Simulation summary

Q: What does DFT-PBEsol give for ordered Ga0.5Al0.5P0.5Sb0.5 (Pmm2)?
A: The transverse speed of sound in a polycrystal is 2.958 km/s and the elastic Debye temperature is 338.2 K.

Q: What does DFT (LDA) give for GaO3Y (R3c)?
A: The transverse speed of sound in a polycrystal is 3.420 km/s and the elastic Debye temperature is 512.2 K.

Task: estimate the DFT-PBEsol result for KNaCl2 (P4/mmm).
Answer: transverse speed of sound in a polycrystal 2.383 km/s and elastic Debye temperature 264.4 K

Task: estimate the DFT (LDA) result for F3INa4 (Pm-3m).
Answer: transverse speed of sound in a polycrystal 2.378 km/s and elastic Debye temperature 298.2 K

Task: estimate the DFT-PBEsol result for BGaPSb (P3m1).
Answer: transverse speed of sound in a polycrystal 3.574 km/s and elastic Debye temperature 440.8 K